HSE06 predicts that I<sub>6</sub>K<sub>2</sub>Mn in Fm-3m, cubic (remark: another spin order may be lower) has a net magnetic moment of 3.02 μB per formula unit.

r2SCAN predicts that Zr3NbC4 in Pm-3m has a net magnetic moment of 0.00 μB per formula unit.

r2SCAN gives Hf2MnCo3 in R-3m a net magnetic moment of 5.45 μB per formula unit.

r²SCANh gives BaMg<sub>17</sub>S<sub>18</sub>Se<sub>18</sub>Zn<sub>18</sub> in P3m1, trigonal a net magnetic moment of 0.00 μB per formula unit.

HSE06 gives thiogallate-type Hg<sub>2</sub>Se<sub>4</sub>Sn a net magnetic moment of 0.00 μB per formula unit.

r²SCAN+U gives AlNiO<sub>6</sub>Ta in P2<sub>1</sub>, monoclinic a net magnetic moment of 0.00 μB per formula unit.

r2SCAN gives Rb2LiGaF6 in Fm-3m a net magnetic moment of 0.00 μB per formula unit.

r²SCAN+D4 gives Cd2 Eu1 P2 in P-3m1, no. 164 a net magnetic moment of 7.0 μB per formula unit.